According to r2SCAN+rVV10, Sb2Te5 (space group C2/m) has a shear modulus of elasticity of 7.4 GPa, a Young's modulus of 18.0 GPa, a Poisson's coefficient ν of 0.21, a D_calc of 5.34 g/cm³, a bulk modulus B of 5.7 GPa and an A_U of 10.
At the r2SCAN+U level, ZnCrSF5 (space group P1) shows a shear modulus of elasticity of 16.5 GPa, a Young's modulus of 40.5 GPa, a Poisson's coefficient ν of 0.23, a D_calc of 3.15 g/cm³, a bulk modulus B of 19.5 GPa and an A_U of 4.0.
At the r2SCAN meta-GGA level, LaRhAl4Si2 (space group R-3m) shows a shear modulus of elasticity of 51 GPa and a Young's modulus of 130 GPa.
At the r2SCAN+rVV10 level, CdI2-type zirconium(IV) selenide shows a shear modulus of elasticity of 24 GPa and a Young's modulus of 58 GPa.